an optimally tuned hybrid (PBE-based, with a spin-orbit correction) gives Cu2MgSiSe2S2 in C2 a computed energy difference ΔE_g between the smallest direct and fundamental band gaps using the optimally tuned (OT) hybrid of 0.00 eV.
r2SCAN gives ScZr2Ni4Ge4 in Immm an abs. cross section per particle volume (small sphere in water, 400–700 nm) of 13 μm²/μm³ and an abs. cross section per particle volume (small sphere in water, 700–1350 nm) of 4.1 μm²/μm³.
r2SCAN predicts that CaV2S4 in Pnma has a net spin moment of 0.57 μB per atom.
r2SCAN gives K2LiIrF6 in Fm-3m a K 3p PDOS per atom integrated over occupied states of 6.0, an occupied K 3p band center relative to the valence band maximum of -12.62 eV, an Ir 5d PDOS per atom integrated over occupied states of 7.0, an occupied Ir 5d band center relative to the valence band maximum of -1.91 eV, a F 2p PDOS per atom integrated over occupied states of 5.7 and an occupied F 2p band center relative to the valence band maximum of -4.90 eV.
r2SCAN + spin-orbit coupling gives SrAs in P-62m (remark: The undoped crystal's own electrons and holes change the coefficient by 10 μV/K or more up to 10¹⁸ per cm³ at 300 K, up to 10¹⁹ at 600 K and up to 10²⁰ at 900 K, and the second set's often at heavier doping and lower temperature too. Those values, of which some even have their sign reversed, hang on the gap, and on giving electrons and holes the same relaxation time. r2SCAN usually makes a gap too narrow. HSE06 gives these bands a gap of 0.55 eV) an undoped Seebeck coefficient at 300 K in the density-of-states scattering model of -322 μV K⁻¹, an undoped Seebeck coefficient at 600 K in the density-of-states scattering model of -197 μV K⁻¹ and an undoped Seebeck coefficient at 900 K in the density-of-states scattering model of -158 μV K⁻¹.
r2SCAN predicts that a randomly substituted solid solution of Pd0.25Rh0.75Si in Pnma has a mixing energy of -22.1 meV atom⁻¹, a regular-solution coefficient of the mixing energy of -0.236 eV per shared site, a mass density of 7.81 g/cc and an excess volume relative to Vegard's law of 0.5 %.
r2SCAN gives Ca2InGa3Al4 in P-4m2 an interband part of Im ε(ω) at a photon energy of 3 eV of 26 and an interband part of Im ε(ω) at a photon energy of 5 eV of 4.7.
r2SCAN with HSE06 band edges predicts that an ErAs/Si (111) Schottky contact (remark: this method failed a lab check: a barrier's change between two nitrides or other such compounds on Si or Ge; 4f levels left out) has a barrier height Φ_Bn of 0.0471 eV and a barrier height Φ_Bp of 1.07 eV.